Computed values

r²SCAN+rVV10 gives Ni2Te3 (space group R-3m) a convex hull distance ΔE_hull of 31 meV atom⁻¹, an atomisation energy per atom of 3.67 eV/atom, a DOS(E_F) of 0.53 per eV per atom, a band value of the electronic specific heat coefficient of 6.20 mJ/(mol K²), a D_calc of 7.76 g/cc and a formation energy per atom including spin-orbit coupling of -0.200 eV/atom. In experiments on NiTe1.5 (alloy), the density is 7.87 g/cm³ (powder, X-ray density).
r2SCAN predicts that WTi (space group Pbcm) has a convex hull distance ΔE_hull of 73 meV atom⁻¹, an atomisation energy per atom of 6.31 eV/atom, a DOS(E_F) of 1.25 per eV per atom, a band value of the electronic specific heat coefficient of 5.88 mJ/(mol K²), a D_calc of 11.89 g/cc and a formation energy per atom including spin-orbit coupling of 0.028 eV/atom.
PBEsol+DMFT predicts that Co2Pb5 (space group R-3m) has a Sommerfeld parameter γ of 14.091 mJ/(mol K²).
r²SCAN+U gives CrScO4 (space group Fddd) an entropy of lattice vibrations at 50 K of 5.4 J/(mol K), an entropy of lattice vibrations at 100 K of 25.2 J/(mol K), an entropy of lattice vibrations at 200 K of 73.8 J/(mol K), an entropy of lattice vibrations at 298 K of 114.0 J/(mol K), an entropy of lattice vibrations at 600 K of 202.2 J/(mol K) and an entropy of lattice vibrations at 1000 K of 274.2 J/(mol K).
r2SCAN predicts that Ti4SiC2As (space group P-6m2) has a convex hull distance ΔE_hull of 36 meV atom⁻¹, an atomisation energy per atom of 6.11 eV/atom, a DOS(E_F) of 0.35 per eV per atom, a band value of the electronic specific heat coefficient of 6.64 mJ/(mol K²) and a D_calc of 5.05 g/cc.
r2SCAN gives BiSnIn4 (space group Pmma) an atomisation energy per atom of 2.51 eV/atom, a DOS(E_F) of 0.43 per eV per atom, a band value of the electronic specific heat coefficient of 6.12 mJ/(mol K²), a D_calc of 7.77 g/cc and a formation energy per atom including spin-orbit coupling of 0.013 eV/atom.
r2SCAN gives Ti4Ru5Si (space group P4/mmm) a convex hull distance ΔE_hull of 67 meV atom⁻¹, an atomisation energy per atom of 6.31 eV/atom, a DOS(E_F) of 0.15 per eV per atom, a band value of the electronic specific heat coefficient of 3.6 mJ/(mol K²) and a D_calc of 8.61 g/cc.
r2SCAN predicts that InAl3As4 (space group P-43m) has an entropy of lattice vibrations at 50 K of 24.8 J/(mol K), an entropy of lattice vibrations at 100 K of 75.2 J/(mol K), an entropy of lattice vibrations at 200 K of 167.2 J/(mol K), an entropy of lattice vibrations at 298 K of 235.2 J/(mol K), an entropy of lattice vibrations at 600 K of 367.2 J/(mol K) and an entropy of lattice vibrations at 1000 K of 467.2 J/(mol K).
r2SCAN gives YMgSi2 (space group I41/amd) a convex hull distance ΔE_hull of 40 meV atom⁻¹, an atomisation energy per atom of 4.31 eV/atom, a DOS(E_F) of 0.26 per eV per atom, a band value of the electronic specific heat coefficient of 2.48 mJ/(mol K²) and a D_calc of 3.56 g/cc.
r2SCAN gives AlCuNi (space group P63/mmc) a convex hull distance ΔE_hull of 93 meV atom⁻¹, an atomisation energy per atom of 4.40 eV/atom, a DOS(E_F) of 0.40 per eV per atom, a band value of the electronic specific heat coefficient of 2.82 mJ/(mol K²) and a D_calc of 6.99 g/cc.
r2SCAN predicts that Hf2AsPS2 (space group Imm2) has a convex hull distance ΔE_hull of 1 meV atom⁻¹, an atomisation energy per atom of 5.53 eV/atom, a DOS(E_F) of 0.15 per eV per atom, a band value of the electronic specific heat coefficient of 2.10 mJ/(mol K²), a D_calc of 7.98 g/cc and a formation energy per atom including spin-orbit coupling of -1.379 eV/atom.
r2SCAN predicts that CrMo4V4 (space group I4/mmm) has a convex hull distance ΔE_hull of 46 meV atom⁻¹, an atomisation energy per atom of 5.04 eV/atom, a DOS(E_F) of 0.67 per eV per atom, a band value of the electronic specific heat coefficient of 14.31 mJ/(mol K²) and a D_calc of 8.36 g/cc.
r²SCAN+U gives PdMn2Cs4F12 (space group I41/amd) an entropy of lattice vibrations at 50 K of 97 J/(mol K), an entropy of lattice vibrations at 100 K of 245 J/(mol K), an entropy of lattice vibrations at 200 K of 467 J/(mol K), an entropy of lattice vibrations at 298 K of 625 J/(mol K), an entropy of lattice vibrations at 600 K of 933 J/(mol K) and an entropy of lattice vibrations at 1000 K of 1170 J/(mol K).
r2SCAN gives Al2Fe3W (space group P4/mmm) a convex hull distance ΔE_hull of 105 meV atom⁻¹, an atomisation energy per atom of 4.95 eV/atom, a DOS(E_F) of 0.49 per eV per atom, a band value of the electronic specific heat coefficient of 6.96 mJ/(mol K²), a D_calc of 8.75 g/cc and a formation energy per atom including spin-orbit coupling of -0.087 eV/atom.
PBEsol+DMFT gives ZnCo2Cr (space group Fm-3m) a Sommerfeld parameter γ of 64.36 mJ/(mol K²).
r2SCAN gives Fe2Pd3Ag (space group P4/mmm) a convex hull distance ΔE_hull of 15 meV atom⁻¹, an atomisation energy per atom of 4.19 eV/atom, a DOS(E_F) of 0.70 per eV per atom, a band value of the electronic specific heat coefficient of 9.84 mJ/(mol K²) and a D_calc of 10.28 g/cc.
r²SCAN+rVV10 gives Rb2PdP2 (space group Cmcm) a heat capacity C_v at 50 K of 56.5 J/(mol K), a heat capacity C_v at 100 K of 87.0 J/(mol K), a heat capacity C_v at 200 K of 109.5 J/(mol K), a heat capacity C_v at 298 K of 117.0 J/(mol K), a heat capacity C_v at 600 K of 122.5 J/(mol K) and a heat capacity C_v at 1000 K of 124.0 J/(mol K).
r²SCAN+U gives FeZnPb2O6 (space group R3) a convex hull distance ΔE_hull of 75 meV atom⁻¹, a DOS(E_F) of 0.08 per eV per atom, a band value of the electronic specific heat coefficient of 2.0 mJ/(mol K²), a D_calc of 8.44 g/cc and a formation energy per atom including spin-orbit coupling of -1.257 eV/atom.
r2SCAN predicts that Y2HfO5 (space group Cmcm) has an entropy of lattice vibrations at 50 K of 9.6 J/(mol K), an entropy of lattice vibrations at 100 K of 40.0 J/(mol K), an entropy of lattice vibrations at 200 K of 106.4 J/(mol K), an entropy of lattice vibrations at 298 K of 164.0 J/(mol K), an entropy of lattice vibrations at 600 K of 285.6 J/(mol K) and an entropy of lattice vibrations at 1000 K of 383.2 J/(mol K).
PET-MAD, harmonic, at constant volume, on a structure that the potential relaxed and DFT didn't predicts that NbLuO3 (space group Pbcm) has a MLIP harmonic C_V(298 K) of 97.0 J/(mol K).
PBEsol+DMFT predicts that FeV (space group Pm-3m) (-1% biaxial strain in the (001) plane) has a Sommerfeld parameter γ of 29.60 mJ/(mol K²).
r2SCAN predicts that HfTiInC (space group P-6m2) has a convex hull distance ΔE_hull of 24 meV atom⁻¹, an atomisation energy per atom of 6.05 eV/atom, a DOS(E_F) of 0.26 per eV per atom, a band value of the electronic specific heat coefficient of 2.44 mJ/(mol K²), a D_calc of 8.97 g/cc and a formation energy per atom including spin-orbit coupling of -0.786 eV/atom.
PET-OMat, harmonic, on a structure that the potential relaxed and DFT didn't predicts that RhSc3B2 (space group Pmmm) has an upper-to-lower edge frequency ratio of the lowest phonon band gap (machine-learning potential, 1 if no gap) of 1, a ZPE (MLIP) of 58.7 meV atom⁻¹ and a harmonic lattice entropy at 298 K from ML force field phonons of 137.4 J/(mol K).
r²SCAN+rVV10 gives glassy SnTe (atomic ratio Sn:Te = 15:85) (remark: a learned potential made the glass) a vibrational entropy at 300 K of 6.23 k_B per atom and an E_ZPE of 15.7 meV atom⁻¹.
PBEsol+DMFT predicts that PdAuNiSn2 (space group P3m1) has a Sommerfeld parameter γ of 5.670 mJ/(mol K²).
r²SCAN+U predicts that Rb2FeF5 (space group Pnma) has an entropy of lattice vibrations at 50 K of 31.2 J/(mol K), an entropy of lattice vibrations at 100 K of 89.6 J/(mol K), an entropy of lattice vibrations at 200 K of 183.2 J/(mol K), an entropy of lattice vibrations at 298 K of 250.4 J/(mol K), an entropy of lattice vibrations at 600 K of 380.8 J/(mol K) and an entropy of lattice vibrations at 1000 K of 480.8 J/(mol K).
r2SCAN predicts that Al2Cu3Y (space group P6/mmm) has a convex hull distance ΔE_hull of 62 meV atom⁻¹, an atomisation energy per atom of 4.21 eV/atom, a DOS(E_F) of 0.43 per eV per atom, a band value of the electronic specific heat coefficient of 6.06 mJ/(mol K²) and a D_calc of 5.87 g/cc.
PET-OMAD-S (machine-learned potential) gives Bi2Mg2Sr (space group P-3m1) a lowest zone-centre optic mode frequency (negative when imaginary) of 54.60 1/cm, an average linear thermal expansion coefficient at 300 K of 20.05 10⁻⁶/K, an α_⊥c(300 K) of 11.27 10⁻⁶/K, a CTE ∥ c at 300 K of 37.60 10⁻⁶/K, a macroscopic Grüneisen parameter at 300 K of 1.744 and a molar heat capacity at constant pressure and 300 K of 123.90 J/(mol K).
PBEsol+DMFT predicts that an InCuAg2Se4(100) slab (space group I-42m) (7.1 Å film) has a Sommerfeld parameter γ of 9.784 mJ/(mol K²).
PBEsol+DMFT predicts that CaCo4Sn6 (space group I-42m) has a Sommerfeld parameter γ of 16.21 mJ/(mol K²).
PBEsol+DMFT predicts that HfVS3Se (space group P3m1) has a Sommerfeld parameter γ of 33.144 mJ/(mol K²).
PBEsol+DMFT gives RuY2Ca (space group P4/mmm) a Sommerfeld parameter γ of 6.024 mJ/(mol K²).